Simulation summary

| Crystal | Space group | Functional | Remark | Energy of mixing from TaAsSe and NbAsSe in the Immm structure [meV/atom] |
|---|---|---|---|---|
| Ta3NbAs4Se4 | C2 | AM05 | doubtful: it includes the strain energy of another functional's geometry | -1.494 |